Computed values

Sr₂Pt(OH)₈ in P2₁/c, (100) face
functional: HSE06, as a correction to r²SCAN
depth of the HSE06 conduction band minimum below the vacuum level: 1.48 eV
surface HSE06 ionisation potential (IP) for the lowest-energy facet: 6.16 eV